hcp K | PET-OMAD-S (machine-learned potential) | elastic constant C11: 4.06 GPa | elastic constant C12: 3.67 GPa | elastic constant C13: 1.54 GPa | elastic constant C33: 6.51 GPa | elastic constant C44: 1.04 GPa
KPdF₃ (Pm3̄m) | r2SCAN shifted to the HSE06 gap | refractive index at long wavelengths: 1.86 | electronic permittivity: 3.47 | refractive index at 589 nm: 1.98 | Abbe number: 9.4 | onset of direct absorption at 1 per μm: 4.04 eV | theoretical onset above band gap: 0.44 eV
yttrium disilicide (103) (I4₁/amd)/V₂MoO₈ (100) (Cmm2) interface | r2SCAN+rVV10 | shortest distance across: 1.64 Å | interface dipole: -2.01 eV
C₁₇H₂₀N₂ (P2₁) | hybrid DFT (HSE06) | theoretical least direct gap: 3.53 eV | theoretical band gap with spin-orbit coupling: 3.49 eV
LaGdCo₆B₄ (P6/mmm) | WC | net magnetic moment: 0.6 μB/atom
Mg7Ga2Al2 (C2/m) | DFT (r2SCAN) | states at the Fermi level: 0.36 per eV per atom
La2PtGa (P21/m), neutral Ga vacancy, 32-atom cell, from the pure elements | DFT (PBEsol) | formation energy: 1.3 eV
Zn₂Ga₃AlO₈ (R3̄m) | DFT (r2SCAN) | mean electron effective mass: 0.29 m_e
hexagonal perovskite Ba₅Ta₄O₁₅, C_O, 3e (0.5, 0, 0), under optimal growth conditions for forming this defect | r2SCAN with HSE06 band edges (remark: further charges may be stable) | formation energy with Fermi level in mid gap: 3.93 eV
Pb4Sn2SeSTe4 (Cm) | DFT (r2SCAN) | shear modulus (Hill average): 17.96 GPa | Young's modulus (Hill average): 44.72 GPa | Poisson's ratio (Hill average): 0.245 | longitudinal speed of sound in a polycrystal: 2.711 km/s | transverse speed of sound in a polycrystal: 1.575 km/s | elastic Debye temperature: 163.4 K
pentatitanium trisilicide (101̄0) (P6₃/mcm)/palladium diarsenide (110) (Pa3̄) interface | r2SCAN+rVV10 | work of separation: 3.23 J/m² | shortest distance across: 2.32 Å | contact potential: -1.20 eV
PbPtTeO₆ (P3̄1c) | DFT (r2SCAN) | hydrostatic bulk modulus: 100 GPa
PdTiO₄ (Cmmm), absolute temperature 300 K | DFT (r2SCAN) | median speed (heat carriers along the worst direction): 3.0 km/s | median lifetime (heat carriers along the worst direction): 7.8 ps
CoGa2S4 (I-4) | r2SCAN shifted to the HSE06 gap | refractive index at long wavelengths: 2.33 | electronic permittivity: 5.43 | refractive index at 589 nm: 2.44 | birefringence at long wavelengths: 0.030 | birefringence at 589 nm: 0.043 | Abbe number: 15
Cd₃SnS₃Te (R3m) | PET-OMAD-S (machine-learned potential) | formation energy: -0.4 eV/atom
C₁₈H₄Cl₄As₄S₄ (P1̄) | rVV10 | formation energy: 0.1 eV/atom
K3Cr2P3S12 (P21/c) | r2SCAN+rVV10 | mean field temperature: 44 K | Curie Weiss temperature: 21 K | magnon bandwidth: 13 meV | fastest magnon speed: 2.5 km/s
Zn₂VO₄ (P4₁22) | r2SCAN+U | Curie Weiss temperature: -2.3 K
pyrochlore Tb₂Ti₂O₇ | DFT (r2SCAN) | bulk over shear modulus: 1.86 | longitudinal sound speed: 7.27 km/s | transverse sound speed: 4.07 km/s | mean sound speed: 4.53 km/s | Debye temperature: 593 K | minimum lattice thermal conductivity: 1.7 W/(m K)
CoSc7Cl12 (R-3), holes | r2SCAN + SOC (remark: The undoped crystal's own electrons and holes change the coefficient by 10 μV/K or more up to 10¹⁹ per cm³ at 300 K, up to 10²¹ at 600 K and up to 10²¹ at 900 K, and the second set's often at heavier doping and lower temperature too. Those values hang on the gap, and on giving electrons and holes the same relaxation time. r2SCAN usually makes a gap too narrow. HSE06 gives these bands a gap of 0.65 eV) | Seebeck coefficient at 600 K (doping 1e+18 per cm³): 212 μV/K | Seebeck coefficient at 600 K (doping 1e+19 per cm³): 213 μV/K | Seebeck coefficient at 600 K (doping 1e+20 per cm³): 223 μV/K | Seebeck coefficient at 600 K (doping 1e+21 per cm³): 178 μV/K
BaSn2 (I41/amd) | DFT (r2SCAN) | interband ε2 (0.5 eV): 28 | interband ε2 (0.75 eV): 36 | interband ε2 (1 eV): 37 | interband ε2 (1.25 eV): 24 | interband ε2 (1.5 eV): 14 | interband ε2 (2 eV): 8.5
MgPdV₂O₆ (C2/m) | r2SCAN+U | volume: 14 Å³/atom
Cs₂SrSnBr₆ (P4/mmm) | r2SCAN+rVV10 shifted to the HSE06 gap | theoretical onset above band gap: 0.02 eV | onset of direct absorption at 10 per μm: 2.78 eV | direct absorption at 589 nm: 7.9 per μm | efficiency of an ideal solar cell 0.5 μm thick by direct absorption: 27.8 %
Co2AuTe4 (I41/amd), Se substituting for Te, 1 in 16 | hybrid DFT (HSE06) | density of states within about 0.4 eV of the Fermi level: 0.257 states/eV per atom